DFT results

Fe2TiO5 (ferric titanate) (space group Cmcm, no. 63), (100) surface plane, terminated by Fe2TiO5 over Fe2TiO5 | r2SCAN+U | theoretical E_g,surf: 2.42 eV
Zn2Cu4Y (space group I4/mmm, no. 139), (001) plane strained biaxially by +2.25% | SevenNet-0 (machine-learned potential) | E_strain: 7.641 meV atom⁻¹ | average in-plane normal stress (+ tensile, − compressive): 3.495 GPa
Sr2Ba2AsSbI2 (space group P2/m, no. 10), at the lattice parameters of Ba2Sr2AsSbBr2 | MACE-MPA-0 (machine-learned potential) (remark: without LO-TO splitting) | highest optical phonon frequency at Γ: 145 1/cm
Mg2Ir5AlB2 (space group P4/mbm), Fe substituting for Ir (4-fold site), 1 in 20 | r²SCAN | unit-cell edge length a: 9.360 Å | c-axis length: 2.925 Å | average bond length at the dopant site (4 nearest neighbors): 2.198 Å | ΔV/V (per-atom volumes): -0.397 %
TaNi2/β-Ga2O3 (001) metal-semiconductor junction | r²SCAN | interfacial energy per unit area (γ_int): 1.08 J m⁻²
half-Heusler NiScSb | GW (G0W0 from r2SCAN) | QP weight at the VBM: 0.75 | CBM quasiparticle weight Z: 0.71
La4As2PSe (space group P2/m) | r2SCAN+rVV10 | volume per atom: 28.6 Å³ per atom
Ga2Ta4CN (space group P-3m1, no. 164) | r²SCAN | unscreened plasma energy of the conduction electrons: 4.14 eV | lowest unscreened intraband plasma energy over electric-field directions: 1.95 eV | ħω of the lowest plasmon: 20.98 eV | solar absorptance α_s (opaque): 46 % | visible transmittance T_vis at a film thickness of 10 nm: 20 % | bandwidth of hyperbolic dispersion: 0.00 eV